HfGeTe$_{4}$ (Cmc2$_{1}$, #36); QSGW; QSGW direct band gap 1.12 eV